Calculated properties

Formula & Space group & Method & Result \\
\hline
Ni15Al4Si & #123 & r²SCAN & elastic modulus c11 287 GPa; elastic modulus c12 172 GPa; elastic modulus c13 169 GPa; elastic modulus c33 287 GPa; elastic modulus c44 152 GPa; elastic modulus c66 152 GPa \\
ordered YSb0.75P0.25 & #65 & r2SCAN+rVV10 & elastic modulus c11 129 GPa; elastic modulus c12 21.2 GPa; elastic modulus c13 63.4 GPa; elastic modulus c22 172 GPa; elastic modulus c23 22.0 GPa; elastic modulus c33 125 GPa \\